| Compound | Symmetry | Case | observed | Method | Remark | Result |
|---|---|---|---|---|---|---|
| Ca3MnGa3Ge2 | P-62m, no. 189 | - | - | MACE-MPA-0 (machine-learned potential) | - | shear modulus (Hill average) 28.28 GPa; Young's modulus (Hill average) 70.62 GPa; elastic constant C11 70.55 GPa; elastic constant C12 30.12 GPa; elastic constant C13 32.03 GPa; elastic constant C33 96.92 GPa |
| ErCdGa | P-62m, no. 189 | - | - | r²SCAN | - | shear modulus 56.8 GPa; Young's modulus 137 GPa; Poisson ratio 0.21; density 9.05 g/cm³; hydrostatic bulk modulus 78.4 GPa; universal anisotropy index 0.12 |
| CuZnW2O8 | P1, no. 1 | - | - | r2SCAN+U | - | sizes of spin moments (with spin-orbit coupling, Cu) 0.74 μB |
| Ba4Au3Sn | Pmm2, no. 25 | - | - | r²SCAN | - | permittivity at 633 nm (ε1) -2.3; permittivity at 633 nm (ε2) 9.6 |
| Y3ScMg | C2/m | - | - | r²SCAN | - | net magnetic moment 0.00 μB/atom |
| Ti2CoPtSi2 | R3m, no. 160 | cell parameters taken from Ti2CoNiSi2 | - | r²SCAN | - | mean distance to the nearest neighbour 2.336 Å; mean distance from the Pt site to its 7 nearest neighbours 2.444 Å |
| K3Co2O4 | C2/c | - | - | HSE06 | - | theoretical band gap 2.61 eV |
| TiTa2NbC4 | P2/m, no. 10 | - | - | r²SCAN | - | electrons per atom (filled shells, Ti 3d) 2.7; band centre from the Fermi level (filled shells, Ti 3d) -3.80 eV; electrons per atom (filled shells, Ta 5d) 3.7; electrons per atom (filled shells, Nb 4d) 3.9; electrons per atom (filled shells, C 2p) 3.4; band centre from the Fermi level (filled shells, C 2p) -4.51 eV |
| Sc2Pd3Ag4 | C2/m, no. 12 | - | - | r²SCAN | - | resistivity times mean free path along worst axis 14.8 ×10⁻¹⁶ Ω m² |
| Al2NP | P3m1, no. 156 | +1.6% equibiaxial strain in (11-20), other strain components zero | - | PET-OMat-S (machine-learned potential) | without LO-TO splitting | highest zone-center phonon frequency 607 cm-1 |
| BaPd4B | Pnma, no. 62 | - | - | r²SCAN | - | resistivity rise at 300 K 0.37 % per K; resistivity at 77 K 4.3 μΩ cm; resistivity of 8nm wire along best of three axes at 300 K 34 μΩ cm; current weighted mean free path at 300 K 13 nm; Drude lifetime at 300 K 25 fs; electronic thermal conductivity by Wiedemann Franz at 300 K 30 W/(m K) |
| Rb3Tb2TmTe6 | C2/m, no. 12 | - | - | r2SCAN+rVV10 shifted to the HSE06 gap | 4f levels left out | theoretical onset above band gap 0.96 eV; onset of direct absorption at 10 per μm 2.97 eV; direct absorption at 589 nm 0.00 per μm; efficiency of an ideal solar cell 0.5 μm thick by direct absorption 3.6 % |
| InGa3N4 | Cm | holes | - | r2SCAN + SOC | - | highest power factor over relaxation time (300 K) 11 ×10¹⁰ W/(m K² s); highest power factor over relaxation time (600 K) 34 ×10¹⁰ W/(m K² s); highest power factor over relaxation time (900 K) 57 ×10¹⁰ W/(m K² s) |
| SrLaKSSe2 | Cmcm, no. 63 | - | - | HSE06 | - | formation energy -1.87 eV/atom |
| SrZn2MoN4 | P3_121, no. 152 | - | - | r²SCAN | - | density 5.65 g/cm³; energy above competing phases -22 meV/atom; cohesive energy 4.33 eV/atom |
| Y5PtTe4 | Fmmm | Lu substituting for Y (next to 6 Te), 1 in 15 | - | GGA-PBEsol | - | substitution energy 0.49 eV |
| Na6Be8O11 | P-1, no. 2 | - | - | r²SCAN | - | electrons per atom (filled shells, O 2p) 5.1; band centre from the valence band top (filled shells, O 2p) -2.01 eV |
| SnP2N4 | Cmm2 | - | - | r²SCAN | - | vibrational free energy (50 K) 103 meV/atom; vibrational free energy (100 K) 102 meV/atom; vibrational free energy (200 K) 95 meV/atom; vibrational free energy (298 K) 84 meV/atom; vibrational free energy (600 K) 19 meV/atom; vibrational free energy (1000 K) -117 meV/atom |
| La3TaO7 | Cmcm, no. 63 | cell parameters taken from Y3TaO7 | unstrained La3TaO7 (orthorhombic weberite, Cmcm): band gap = 4.6 eV | HSE06 | - | theoretical smallest direct gap 5.438 eV |
| RuOs2O6 | P4_2/mnm, no. 136 | - | - | r²SCAN | - | shear modulus 107 GPa; Young's modulus 286 GPa |
| sulvanite-type Cu3VTe4 | P-43m, no. 215 | missing Cu atom (Va(Cu)), at the allowed chemical potentials that minimize its formation energy | - | r2SCAN+rVV10 with HSE06 band edges | - | formation energy with Fermi level in mid gap 0.51 eV |
| Sn3BiAs4 | Cmmm, no. 65 | - | - | r2SCAN+rVV10 | - | states at Fermi level with spin-orbit coupling 0.41 per eV per atom |
| BaCoGe | Cmme | - | - | r2SCAN+rVV10 | - | mean Bader basin volume (Ba) 41.1 Å³; mean Bader basin volume (Co) 14.5 Å³; mean Bader basin volume (Ge) 27.6 Å³ |
| CsFe2AuBr8 | C2/m, no. 12 | - | - | r2SCAN+U+rVV10 | - | sizes of spin moments (with spin-orbit coupling, Fe) 3.85 μB |